[r2SCAN meta-GGA] CsNaCO3 (C222_1): total magnetic moment = 0.00 μB per formula unit